DFT results

| Compound | Symmetry | Theory | Remark | Magnetic moment [μB/formula unit] |
|---|---|---|---|---|
| Sr$_{2}$NbMoO$_{6}$ | P4/mbm | r2SCAN+rVV10 | - | 0.00 |
| Ba$_{2}$As | R$\bar{3}$m | r2SCAN+rVV10 | the magnetic order is undecided | 0.91 |
| RhPd$_{5}$ | Cmmm | r²SCAN | - | 3.4 |
| Tb$_{3}$YN$_{2}$ | P6$_{3}$/mmc | r²SCAN | 4f moments left out | 0.00 |
| Li$_{7}$Ti$_{16}$N$_{24}$ | Pmmm | r²SCAN | - | 0.00 |
| rock-salt EuS | Fm-3m | LAK | - | 7.0 |
| KVSe$_{2}$O$_{8}$ | C2/m | LDA+U+SOC | another spin order may be lower | 2.00 |
| LiPd$_{4}$O$_{5}$ | P4$_{2}$/m | r²SCAN | - | 0.00 |